We ran r²SCAN on CoP2 [P21/c] and found that its formation energy is -0.51 eV atom⁻¹.
When 2H-gallium(III) phosphide is calculated with r²SCAN, the band center of the strongest IR absorption is 360 cm^-1, the intensity of the strongest infrared line is 380 km/mol, the total integrated IR intensity is 601 km/mol and the wavenumber of the highest-lying longitudinal polar phonon is 396 cm^-1. In experiments on GaP (zincblende, F-43m), the zone-centre LO phonon is 403 cm⁻¹ (Raman).